Formula  Space group  Theory  Remark  Result
Cs2KCuF6  Fm-3m  DFT-r2SCAN  -  cell volume 716.3 Å³; number of atoms in the cell 40
NbFeB  Fmmm  DFT-PBE  -  cell volume (Z = 8) 275.9 Å³
Hg5Se4S  R3m  DFT-r2SCAN  -  cell volume (hexagonal axes) 864.9 Å³; number of formula units Z 3
FeNi4Pt7  P-1  DFT-r2SCAN  -  cell volume (Z = 1) 164.5 Å³; volume per atom 13.71 Å³
In2AlTe2S2  P3m1  PBE+D3(BJ)  -  cell volume (7 atoms) 190.8 Å³
LaY2Tl3S3TeSe2  Cm  MACE-MPA-0 (machine-learned potential)  -  cell volume (24 atoms) 730.9 Å³
PtIrSi  F-43m  MACE-MPA-0 (machine-learned potential)  -  cell volume 182.7 Å³; number of formula units Z 4
Hf2TiS4Se2  P3m1  DFT (LDA)  -  cell volume (9 atoms) 183.6 Å³; volume per atom 20.40 Å³
ZrAuZn2  P4/mmm  LAK  -  cell volume (Z = 1) 72.81 Å³
Be3HgZn2Te6  P3m1  PET-OMat-S+D3(BJ) (machine-learned potential)  -  cell volume (Z = 1) 311.0 Å³
Ba2AlInSn2H2  Pm  DFT-HSE06  -  cell volume (8 atoms) 204.0 Å³
Mg2SO  Cmmm  PET-OMAD-S+D3(BJ) (machine-learned potential)  -  cell volume (16 atoms) 269.3 Å³
Rb4HCl2Br  P2/m  DFT-r2SCAN  -  cell volume 289.0 Å³; number of atoms in the cell 8; volume per atom 36.13 Å³
Ta4Si  P4/mcc  DFT-r2SCAN  -  cell volume (10 atoms) 173.9 Å³; volume per atom 17.39 Å³
InGa3BAs5  Cm  PET-MAD-S 1.6 (machine-learned potential)  -  cell volume (Z = 2) 433.5 Å³
PtNiGeSi  P4mm  DFT-PBEsol  -  cell volume (4 atoms) 54.55 Å³
Ba4Hg2BiAsSb2  Pm  HSE03  -  cell volume (Z = 1) 369.3 Å³; volume per atom 36.93 Å³
KBiF6  P312  DFT-PBEsol  doubtful  cell volume (8 atoms) 165.6 Å³
TlF  Cmcm  rev-vdW-DF2  -  cell volume (Z = 4) 181.5 Å³
Li2Pd5F12  R-3  DFT-r2SCAN  -  cell volume (hexagonal axes) 727.3 Å³; number of atoms in the cell 57
delafossite AgAlO2  R-3m  DFT-r2SCAN  -  cell volume (hexagonal axes) 132.1 Å³; number of atoms in the cell 12
Rh2NiZn4  I4/mmm  DFT-HSE06  -  cell volume (14 atoms) 201.2 Å³
Sc3B3N  P-3m1  DFT-PBEsol  -  cell volume 157.4 Å³; number of formula units Z 2
AgGaSnSe4  Imma  DFT-HSE06  -  cell volume 684.5 Å³; number of formula units Z 4
tetragonal PbTiO3  P4mm  r2SCAN+U  -  cell volume 66.20 Å³; number of formula units Z 1
HfZrGa  P4/nmm  BEEF-vdW  -  cell volume 124.2 Å³; number of atoms in the cell 6
SrMnF6  R-3  DFT-r2SCAN  -  cell volume (hexagonal axes) 292.1 Å³; number of formula units Z 3
WPtNi  P4/nmm  DFT-PBEsol  -  cell volume 82.44 Å³; number of atoms in the cell 6; volume per atom 13.74 Å³
B2 ScAl  Pm-3m  DFT-r2SCAN  -  cell volume 38.28 Å³; number of atoms in the cell 2; volume per atom 19.14 Å³
La16TbIr15O48  P-1  r2SCANh  -  cell volume 1023 Å³; number of atoms in the cell 80
Ta4Se9  Cm  r2SCAN+rVV10  -  cell volume 676.8 Å³; number of atoms in the cell 26
AlVO2F4  Pc  r2SCAN+rVV10  -  cell volume 176.5 Å³; number of formula units Z 2